First-principles data

[r²SCAN+U] Ca2MnF6 in P42/mnm, (100) surface: surface energy = 0.65 J/m2
[r²SCAN] Mg5Cu2Ga5 in C2/m: interband ε2 (3 eV) = 12, interband ε2 (5 eV) = 3.4
[r²SCAN+rVV10] Cu(111) on Mo2N(101) (anti-anatase structure): work of separation = 2.74 J/m², work of adhesion (at most twice the metal's surface energy) = 2.74 J/m², contact angle = 61.3 degrees, spacing = 1.77 Å
[r²SCAN+rVV10] Sr2ZnP in Amm2, #38: states at the Fermi level per eV per atom of its element (Sr 4d) = 0.41, states at the Fermi level per eV per atom of its element (Zn 3d) = 0.005, states at the Fermi level per eV per atom of its element (P 3p) = 0.047
[r²SCAN] Y3Mg3PtAu2 in P-62m: formation energy = -0.82 eV/atom
[r²SCAN with spin–orbit coupling] half-Heusler ScPdBi in F-43m, holes (remark: The undoped crystal's own electrons and holes change the coefficient by 10 μV/K or more up to 10¹⁹ per cm³ at 300 K, up to 10²⁰ at 600 K and up to 10²⁰ at 900 K, and the second set's often at heavier doping and lower temperature too. Those values hang on the gap, and on giving electrons and holes the same relaxation time. HSE06 gives these bands a gap of 0.24 eV): Seebeck coefficient at 600 K (doping 1e+18 per cm³) = 28 μV/K, Seebeck coefficient at 600 K (doping 1e+19 per cm³) = 73 μV/K, Seebeck coefficient at 600 K (doping 1e+20 per cm³) = 153 μV/K, Seebeck coefficient at 600 K (doping 1e+21 per cm³) = 52 μV/K
[HISS] COTe in R3m, #160, under 1 GPa pressure: calculated band gap = 3.80 eV
[r²SCAN with spin–orbit coupling] Ca3N2 in R-3c, holes (remark: The undoped crystal's own electrons and holes change the coefficient by 10 μV/K or more up to 10¹⁸ per cm³ at 900 K, and the second set's often at heavier doping and lower temperature too. Those values hang on the gap, and on giving electrons and holes the same relaxation time. r2SCAN usually makes a gap too narrow. HSE06 gives these bands a gap of 1.72 eV): Seebeck coefficient at 300 K (doping 1e+18 per cm³) = 745 μV/K, Seebeck coefficient at 300 K (doping 1e+19 per cm³) = 547 μV/K, Seebeck coefficient at 300 K (doping 1e+20 per cm³) = 350 μV/K, Seebeck coefficient at 300 K (doping 1e+21 per cm³) = 162 μV/K
[GGA-PBEsol] LaCo in P63/mmc, #194, neutral antisite Co on the La sublattice (CoLa), cell size N_atoms = 32 (remark: doubtful: the result may have an error that comes from the set-up or the analysis): mean outward shift of the defect site's first shell of neighbours = -0.188 Å
[r²SCAN+rVV10] Ba2Ir2GeSi in P4mm: cohesive energy = 5.49 eV/atom, density = 7.54 g/cm³, formation energy with spin-orbit coupling = -0.715 eV/atom
[r²SCAN+rVV10] Cu2MnSnTe4 in I-42m, #121: energy above hull = 23 meV/atom, cohesive energy = 3.40 eV/atom, density = 5.83 g/cm³, formation energy with spin-orbit coupling = -0.238 eV/atom
[r²SCAN] MnRu3Si2 in P4/mmm: nearest neighbours (Ru–Si) = 2.47 Å, nearest neighbours (Mn–Ru) = 2.63 Å
[r²SCAN+rVV10] TbH2Br in R-3m, #166, for T = 600 K: cubic forces at classical thermal displacements percent of harmonic = 26, four phonon percent of heat carrying phonons scattering = 11, tunnelling percent of conductivity = 6
[r²SCAN] FeB-type YPt in Pnma: net magnetic moment = 0.00 μB/atom
[r²SCAN] Y4PtAl3 in Pmm2, #25: states at Fermi level with spin-orbit coupling = 0.61 per eV per atom, cohesive energy with spin-orbit coupling = 4.71 eV/atom
[r²SCAN] LaNi7O12 in Im-3, #204, under 9 GPa pressure: volume = 9.0 Å³/atom
[r²SCAN] NaBa2AgO4 in P4/mmm: hole mass (in the ab plane) = 2.1 m_e, hole mass (along c) = 1.6 m_e
[HSE] MgCO3 in P321, #150: calculated band gap = 6.98 eV
[r²SCAN+U] K2NaFeF6 in Fm-3m: energy above hull = 0.0 meV/atom, density = 3.16 g/cm³
[GGA-PBEsol] Cu2HgGeTe2S2 in Fmm2: calculated band gap = 0.00 eV
[r²SCAN+rVV10] CsGaZrBr6 in P-31c, #163: mean Bader basin volume (Cs) = 40.1 Å³, mean Bader basin volume (Ga) = 22.7 Å³, mean Bader basin volume (Zr) = 12.8 Å³, mean Bader basin volume (Br) = 41.1 Å³
[r²SCAN+rVV10] α-HIO3, for T = 300 K: median speed (heat carriers) = 2.0 km/s
[r²SCAN] TaZn2 in P63/mmc: formation energy = -0.16 eV/atom
[r²SCAN] Ba4Zr3O10 in I4/mmm, #139: gap slope with pressure = 16.5 meV/GPa, calculated gap slope with log volume = -2.27 eV, calculated least direct gap slope with log volume = -0.96 eV, hydrostatic bulk modulus = 138 GPa